r2SCAN run on Ti2AlN (P63/mmc), +3.38% shear strain between [0001] and [11-20] finished: phonon-limited resistivity at 300 K = 19 μΩ cm; vs expt.: unstrained Ti2AlN (211 MAX phase, P63/mmc): resistivity = 34.3 μΩ cm (300 K, sample b, residual resistivity ratio 2.8)